Computed values

At the HSE06 hybrid DFT level, In4NAs2P in R3m shows an average DOS within approximately ±0.2 eV of the Fermi level of 0.053 states/eV per atom. According to HSE06 hybrid DFT, PrRhSi in P4/nmm (on the lattice of PrCoSi) has an average DOS within approximately ±0.2 eV of the Fermi level of 0.560 states/eV per atom, a near-EF spin polarization of 67.59 % and a maximum spin magnetic moment on a single atom of 2.063 Bohr magnetons. At the HSE06 hybrid DFT level, Ti2VCu in P42/mmc (remark: without LO-TO splitting) shows a highest optical phonon frequency at Γ of 359 1/cm. At the DFT (PBEsol) level, NiCu3 in I4/mmm shows an average DOS within approximately ±0.2 eV of the Fermi level of 0.466 states/eV per atom, a Fermi-surface average of vF of 5.419 10⁵ m/s, an unscreened plasma energy averaged over polarisation directions of 6.177 eV, a free-carrier plasma energy in the ab plane of 6.013 eV, a c-axis Drude plasma frequency of 6.492 eV and a (ρλ)_avg over directions of 8.044 10⁻¹⁶ Ω m².